Simulation summary

Within r2SCAN+U, Ba5Nd8Mn4O21 [I4/m] (remark: 4f levels left out; 4f moments left out) is found to have a dE_g/dP of -34.9 meV/GPa, a computed V(dE_g/dV) of 4.00 eV, a computed slope of the minimum direct gap vs. ln(V/V_0) of 4.01 eV, a logarithmic volume derivative of the magnetic moment of 0.05 and a bulk modulus of 114 GPa.